First-principles data

HSE gives neptunium antimonide [P4/mmm] (remark: doubtful: it relaxed to a cell whose proportions differ from the given one's by over 8%) a unit cell volume (2 atoms) of 55.95 Å³.

GGA-PBE predicts that zinc blende ZnS [F-43m] has a unit cell volume (Z = 4) of 161.3 Å³.

PET-OMat-S (machine-learned potential) predicts that UReB4 (uranium rhenium boride) [Cmmm] has a unit cell volume (Z = 4) of 246.1 Å³.

r²SCAN predicts that the Mn-Ni-Ga compound MnNi4Ga3 [R-3m] has a unit cell volume (hexagonal axes) of 287.5 Å³, a number of formula units Z of 3 and a volume per atom of 11.98 Å³.

r2SCAN+D3 predicts that FeSi-type OsSi [P213] has a unit cell volume of 106.2 Å³ and a number of formula units Z of 4.

r2SCAN+rVV10 gives C2H4K2N2O5 [P21/c] a unit cell volume (60 atoms) of 684.0 Å³.

PET-OMat-S+D3(BJ) (machine-learned potential) predicts that magnesium arsenide [Pn-3m] has a unit cell volume (Z = 2) of 229.9 Å³.

r²SCAN gives Ba2Au6Si3 [P-62m] a unit cell volume of 244.5 Å³ and a number of atoms in the cell of 11.